Calculated properties

Compound, Symmetry, Case, Functional, Volume [Å³ per atom]
cubic Sc₇Sb, Fm3̄m, -, r²SCAN, 24
tetragonal CdCu₂GeTe₄, I4̄2m, "ε_[001] = +2%, uniaxial", GAM, 32